First-principles data

defect chalcopyrite CdAl2S4 (I-4), at 300 K / DFT (r2SCAN) / lattice contribution to the thermal conductivity parallel to a 6.9 W/m-K / κ_L along b 6.9 W/m-K / κ_L along c 6.4 W/m-K
AgNiF5 (C2/c), (010) surface, ending in half a plane of F over 3 F, from the bulk band edges / r2SCAN+U / surface ionisation energy 9.1 eV
H2 O6 P2 Zr1 (P-3m1) / DFT-LDA / enthalpy of formation -2.4 eV per atom
Hf1 O4 W1 (Cmmm) / DFT (r2SCAN) (remark: the magnetic order is undecided) / total magnetic moment per atom 0.3 Bohr magnetons per atom
Ge4 Pd4 Sr3 (I-43m) / DFT (r2SCAN) / wavelength of the reflectance dip 650 nm / reflectance at the dip 51 %
Bi1 Si1 Ta1 (P4/nmm) / DFT (PBEsol) / V/N 19 Å³/atom
Ag3 N1 O3 Se1 (R3c), carbon atom occupying a nitrogen lattice site, μ_i fixed by the host's decomposition phases / r2SCAN with HSE06 band edges / defect formation energy at the valence band maximum (q = 0) 4.14 eV / defect formation energy at the valence band maximum (q = -1) 5.38 eV
RbCa2PuCl8 (P2/m) / r2SCAN+U / principal component of the electric field gradient at the rubidium site -2.24 ×10²¹ V/m² / rubidium electric field gradient (EFG) asymmetry parameter 0.87 / size of the Rb NMR quadrupolar coupling C_Q 7.21 MHz / highest pure quadrupole resonance frequency of rubidium 4.04 MHz / principal component of the electric field gradient at the calcium site 1.44 ×10²¹ V/m² / calcium electric field gradient (EFG) asymmetry parameter 0.57
V5Te8 (C2/m) / r2SCAN+rVV10 / magnitude of the spin contribution to the vanadium magnetic moment in the presence of SOC 1.95 μB / magnitude of the spin contribution to the tellurium magnetic moment in the presence of SOC 0.16 μB / total spin mag. moment incl. SO coupling 9.39 μB per formula unit
Cu4 Hf1 In1 (F-43m) / DFT (r2SCAN) / elastic stiffness C11 176 GPa / elastic stiffness C12 130 GPa / elastic stiffness C44 74.7 GPa
C10H10N6O (C2/c) / r2SCAN+rVV10 / V/N 9 Å³/atom
theta-TaN (P-6m2) / MS1 / mean density of states in a window of roughly ±0.4 eV centred on E_F 0.046 states/eV per atom
Ag8 Cu4 Sr1 (I4/mmm) / DFT (r2SCAN) / volume-normalised absorption cross-section of a small spherical particle in water over 400–700 nm 32 μm²/μm³ / volume-normalised absorption cross-section of a small spherical particle in water over 700–1350 nm 2.0 μm²/μm³
Ca0.5Sr0.5SnO3/KTaO3 heterojunction, strained to SrTiO3 (001) / a dielectric-dependent hybrid+SOC (remark: this method failed a lab check: barrier for electrons) / conduction band discontinuity ΔE_c (positive if higher in KTaO3) -0.759 eV
Hf1 O3 Zn1 (R3c), +0.75% strain applied along the [1-100] axis / DFT (r2SCAN) / lattice constant a 5.309 Å / lattice parameter c 14.29 Å / theoretical density 8.377 g/cm3 / average distance from each atom to its closest neighbor 2.002 Å / shortest bond length from Zn to its first coordination sphere 1.988 Å / longest center-to-vertex distance in the Zn coordination polyhedron 1.996 Å
TlAlBr4 (P2/c) / r2SCAN+rVV10 / splitting of the top two valence bands 0.00 eV